defect antifluorite Li₆CoO₄, substitutional manganese on the lithium site (site 2 of 2), 4.17% Mn | HISS | theoretical widest band gap in the vicinity of the Fermi level 1.903 eV | theoretical HOMO-LUMO energy gap ΔE_HL 1.809 eV | M_tot per cell 16 μ_B | maximum spin magnetic moment on a single atom 3.633 μ_B
3R-CuAlO₂, substitutional titanium on the copper site, 1 in 13 | r2SCAN+D3(BJ) | theoretical widest band gap in the vicinity of the Fermi level 1.048 eV | theoretical HOMO-LUMO energy gap ΔE_HL 0.435 eV
K2Cr2O7 in C2/c | DD-RSH-CAM | theoretical widest band gap in the vicinity of the Fermi level 7.102 eV | theoretical HOMO-LUMO energy gap ΔE_HL 7.102 eV
Cd5SSe3Te in Cm | N12-SX | theoretical widest band gap in the vicinity of the Fermi level 0.835 eV | theoretical HOMO-LUMO energy gap ΔE_HL 0.835 eV